With DFT-r2SCAN, we obtain for Ca2Sc2Sn2O in I4/mmm a unscreened plasma energy of free electrons of 1.53 eV, a least unscreened plasma energy over polarisations of 1.22 eV, a lowest plasmon of 13.08 eV, a sunlight absorbed by an opaque piece of 58 %, a daylight through a 10 nm film of 34 % and a width of hyperbolic range of 0.00 eV.
Calculations on Sc2Mg2Hf in I4/mmm with DFT-r2SCAN yield a unscreened plasma energy of free electrons of 3.19 eV, a least unscreened plasma energy over polarisations of 1.74 eV, a lowest plasmon of 13.23 eV, a plasmonic quality −ε1/ε2 at 633 nm of 0.35, a sunlight absorbed by an opaque piece of 37 % and a daylight through a 10 nm film of 24 %.